{"compound": "tetragonal NbV5Ir2", "space_group": "P-4m2, No. 115", "method": "DFT (r2SCAN)", "ΔE_hull [meV atom⁻¹]": 40, "cohesive energy [eV per atom]": 6.02, "D(EF) [per eV per atom]": 0.50, "bare Sommerfeld coefficient [mJ/(mol K²)]": 9.44, "D_calc [g/cm³]": 10.78, "ΔEf with SOC [eV per atom]": -0.520}
{"compound": "monoclinic CrTiVSe4", "space_group": "Cm, No. 8", "method": "DFT (r2SCAN)", "vibrational entropy at 50 K [J/(mol K)]": 16.8, "vibrational entropy at 100 K [J/(mol K)]": 67.2, "vibrational entropy at 200 K [J/(mol K)]": 157.5, "vibrational entropy at 298 K [J/(mol K)]": 220.5, "vibrational entropy at 600 K [J/(mol K)]": 338.1, "vibrational entropy at 1000 K [J/(mol K)]": 426.3}
{"compound": "tetragonal Hf2Cu2Al", "space_group": "P4/mbm, No. 127", "method": "DFT (r2SCAN)", "ΔE_hull [meV atom⁻¹]": 22, "cohesive energy [eV per atom]": 5.13, "D(EF) [per eV per atom]": 0.49, "bare Sommerfeld coefficient [mJ/(mol K²)]": 5.70, "D_calc [g/cm³]": 10.24, "ΔEf with SOC [eV per atom]": -0.315}
{"compound": "Ni2PdSe4", "space_group": "Cmmm", "method": "PBEsol+DMFT", "electronic heat capacity coefficient [mJ/(mol K²)]": 14.721}
{"compound": "tetragonal YbMnSb2", "space_group": "P4/nmm, No. 129", "method": "DFT (r2SCAN)", "cohesive energy [eV per atom]": 3.29, "D(EF) [per eV per atom]": 0.42, "bare Sommerfeld coefficient [mJ/(mol K²)]": 4.00, "D_calc [g/cm³]": 7.90, "ΔEf with SOC [eV per atom]": -0.704}
{"compound": "ScPtZn", "space_group": "Cmcm", "method": "r²SCAN, harmonic", "ω_upper/ω_lower of the lowest phonon gap (r2SCAN, 1 if none)": 1.14, "ZPVE (r²SCAN) [meV atom⁻¹]": 27.8, "r2SCAN vibrational entropy at 298 K [J/(mol K)]": 108.3}
{"compound": "amorphous Si85Ba15 oxynitride with 52% N", "method": "r²SCAN+rVV10", "remark": "a learned potential made the glass", "phonon contribution to the entropy at room temperature [k_B per atom]": 1.71, "energy of zero-point motion [meV atom⁻¹]": 101}
{"compound": "rhombohedral Rb4CrNp3S8", "space_group": "R-3m, No. 166", "method": "r²SCAN+rVV10", "ΔE_hull [meV atom⁻¹]": 50, "cohesive energy [eV per atom]": 4.60, "D(EF) [per eV per atom]": 0.16, "bare Sommerfeld coefficient [mJ/(mol K²)]": 6.1, "D_calc [g/cm³]": 5.27}
{"compound": "monoclinic Na2MnTiS4", "space_group": "P2/m, No. 10", "method": "DFT (r2SCAN)", "vibrational entropy at 50 K [J/(mol K)]": 16.0, "vibrational entropy at 100 K [J/(mol K)]": 67.2, "vibrational entropy at 200 K [J/(mol K)]": 167.2, "vibrational entropy at 298 K [J/(mol K)]": 237.6, "vibrational entropy at 600 K [J/(mol K)]": 371.2, "vibrational entropy at 1000 K [J/(mol K)]": 472.0}
{"compound": "CoPt4Ni", "space_group": "P4/mmm", "system": "+2.25% uniaxial strain along [100]", "method": "PBEsol+DMFT", "electronic heat capacity coefficient [mJ/(mol K²)]": 70.98}
{"compound": "LiMoO2", "space_group": "R-3m", "method": "r²SCAN+U", "vibrational entropy at 50 K [J/(mol K)]": 3.6, "vibrational entropy at 100 K [J/(mol K)]": 15.6, "vibrational entropy at 200 K [J/(mol K)]": 46.4, "vibrational entropy at 298 K [J/(mol K)]": 74.4, "vibrational entropy at 600 K [J/(mol K)]": 135.2, "vibrational entropy at 1000 K [J/(mol K)]": 184.4}
{"compound": "orthorhombic Y2WN4", "space_group": "Pnma, No. 62", "method": "first-order quasi-harmonic phonons in HSE06 (with r²SCAN's k-mesh correction)", "coefficient of linear thermal expansion αL at room temperature, averaged over directions (HSE06 hybrid functional) [ppm/K]": 6.1, "mean linear thermal expansion coefficient from 300 to 1000 K calculated with HSE06 [ppm/K]": 7.1, "HSE06 Grüneisen parameter γ at room temperature": 1.18, "thermal pressure coefficient γV at room temperature calculated with HSE06 [MPa/K]": 2.38, "Reuss bound on the bulk modulus at room temperature calculated with the HSE06 hybrid functional [GPa]": 128.7, "specific heat at constant pressure at room temperature calculated with HSE06 [J/(mol K)]": 131.6}
{"compound": "NbPt4Se8Te2", "space_group": "P3m1", "system": "at 0.5 GPa", "method": "PBEsol+DMFT", "electronic heat capacity coefficient [mJ/(mol K²)]": 15.57}
{"compound": "Ti2C", "space_group": "P-3m1", "method": "PBEsol+DMFT", "electronic heat capacity coefficient [mJ/(mol K²)]": 4.896}
{"compound": "hexagonal YPt4B", "space_group": "P6/mmm, No. 191", "method": "DFT (r2SCAN)", "ΔE_hull [meV atom⁻¹]": 59, "cohesive energy [eV per atom]": 6.35, "D(EF) [per eV per atom]": 0.31, "bare Sommerfeld coefficient [mJ/(mol K²)]": 4.32, "D_calc [g/cm³]": 15.12, "ΔEf with SOC [eV per atom]": -0.812}
{"compound": "Mg5Te4Se", "space_group": "P3m1", "method": "r²SCAN+rVV10", "vibrational entropy at 50 K [J/(mol K)]": 66, "vibrational entropy at 100 K [J/(mol K)]": 151, "vibrational entropy at 200 K [J/(mol K)]": 282, "vibrational entropy at 298 K [J/(mol K)]": 372, "vibrational entropy at 600 K [J/(mol K)]": 540, "vibrational entropy at 1000 K [J/(mol K)]": 666}
{"compound": "Ti2Ru", "space_group": "P4/mmm", "method": "PBEsol+DMFT", "electronic heat capacity coefficient [mJ/(mol K²)]": 8.388}
{"compound": "CoNiGe", "system": "thin (10-10)-oriented layer, about 11 Å thick (on the ordered crystal's own axes), with Ir for the outermost Co", "method": "PBEsol+DMFT", "electronic heat capacity coefficient [mJ/(mol K²)]": 8.976}
{"compound": "TlTeF5", "space_group": "Pnma", "method": "r²SCAN+rVV10", "heat capacity Cv at 50 K [J/(mol K)]": 60.2, "heat capacity Cv at 100 K [J/(mol K)]": 94.5, "heat capacity Cv at 200 K [J/(mol K)]": 134.4, "heat capacity Cv at 298 K [J/(mol K)]": 152.6, "heat capacity Cv at 600 K [J/(mol K)]": 168.0, "heat capacity Cv at 1000 K [J/(mol K)]": 172.2}
{"compound": "tetragonal BaIr4Sn6", "space_group": "I-42m, No. 121", "method": "DFT (r2SCAN)", "ΔE_hull [meV atom⁻¹]": 0.0, "cohesive energy [eV per atom]": 4.97, "D(EF) [per eV per atom]": 0.21, "bare Sommerfeld coefficient [mJ/(mol K²)]": 5.4, "D_calc [g/cm³]": 10.97, "ΔEf with SOC [eV per atom]": -0.402}
{"compound": "orthorhombic Sn3Sb", "space_group": "C222, No. 21", "method": "r²SCAN+rVV10", "ΔE_hull [meV atom⁻¹]": 83, "cohesive energy [eV per atom]": 3.22, "D(EF) [per eV per atom]": 0.52, "bare Sommerfeld coefficient [mJ/(mol K²)]": 4.88, "D_calc [g/cm³]": 7.20, "ΔEf with SOC [eV per atom]": 0.078}
{"compound": "orthorhombic TaMnB3", "space_group": "Cmcm, No. 63", "method": "DFT (r2SCAN)", "ΔE_hull [meV atom⁻¹]": 16, "cohesive energy [eV per atom]": 6.58, "D(EF) [per eV per atom]": 0.26, "bare Sommerfeld coefficient [mJ/(mol K²)]": 3.10, "D_calc [g/cm³]": 10.01, "ΔEf with SOC [eV per atom]": -0.623}
{"compound": "TbRh2B2C", "space_group": "I4/mmm", "method": "PBEsol+DMFT", "electronic heat capacity coefficient [mJ/(mol K²)]": 4.128}
{"compound": "CsCl-type HfRu", "method": "PBEsol+DMFT", "electronic heat capacity coefficient [mJ/(mol K²)]": 0.942}
{"compound": "orthorhombic Pb2SnNb3O9", "space_group": "Cmmm, No. 65", "system": "+1.12% shear strain between [100] and [001]", "method": "PBEsol+DMFT", "electronic heat capacity coefficient [mJ/(mol K²)]": 17.13}
{"compound": "olivine-type Ca2SiSe4", "method": "r²SCAN+rVV10", "vibrational entropy at 50 K [J/(mol K)]": 32.9, "vibrational entropy at 100 K [J/(mol K)]": 90.3, "vibrational entropy at 200 K [J/(mol K)]": 180.6, "vibrational entropy at 298 K [J/(mol K)]": 242.2, "vibrational entropy at 600 K [J/(mol K)]": 359.1, "vibrational entropy at 1000 K [J/(mol K)]": 447.3}
{"compound": "tetragonal MnPt5Si", "space_group": "P4/mmm, No. 123", "method": "DFT (r2SCAN)", "ΔE_hull [meV atom⁻¹]": 6, "cohesive energy [eV per atom]": 5.81, "D(EF) [per eV per atom]": 0.55, "bare Sommerfeld coefficient [mJ/(mol K²)]": 9.03, "D_calc [g/cm³]": 16.48, "ΔEf with SOC [eV per atom]": -0.593}
{"compound": "Pu2Br3Cl", "space_group": "C2/m", "method": "r²SCAN+rVV10", "ΔE_hull [meV atom⁻¹]": 32, "cohesive energy [eV per atom]": 4.12, "D(EF) [per eV per atom]": 0.12, "bare Sommerfeld coefficient [mJ/(mol K²)]": 1.68, "D_calc [g/cm³]": 6.66, "ΔEf with SOC [eV per atom]": -1.815}
{"compound": "trigonal YSnSbO6", "space_group": "P312, No. 149", "method": "a learned potential, quasi-harmonic to first order, at constant pressure, without any electrons' part, on a structure that the potential relaxed and DFT didn't", "MLIP-predicted specific heat at constant pressure at room temperature [J/(mol K)]": 166.5}
{"compound": "orthorhombic CoWO3F2", "space_group": "Cmcm, No. 63", "method": "r²SCAN+U", "heat capacity Cv at 50 K [J/(mol K)]": 25.9, "heat capacity Cv at 100 K [J/(mol K)]": 65.1, "heat capacity Cv at 200 K [J/(mol K)]": 114.1, "heat capacity Cv at 298 K [J/(mol K)]": 136.5, "heat capacity Cv at 600 K [J/(mol K)]": 161.0, "heat capacity Cv at 1000 K [J/(mol K)]": 169.4}
{"compound": "orthorhombic Cr2IrB2", "space_group": "Immm, No. 71", "method": "DFT (r2SCAN)", "ΔE_hull [meV atom⁻¹]": 100, "cohesive energy [eV per atom]": 5.57, "D(EF) [per eV per atom]": 0.46, "bare Sommerfeld coefficient [mJ/(mol K²)]": 5.45, "D_calc [g/cm³]": 9.99, "ΔEf with SOC [eV per atom]": -0.273}
{"compound": "cubic Ta2VIr", "space_group": "Fm-3m, No. 225", "method": "DFT (r2SCAN)", "ΔE_hull [meV atom⁻¹]": 114, "cohesive energy [eV per atom]": 7.36, "D(EF) [per eV per atom]": 0.28, "bare Sommerfeld coefficient [mJ/(mol K²)]": 2.64, "D_calc [g/cm³]": 16.02, "ΔEf with SOC [eV per atom]": -0.462}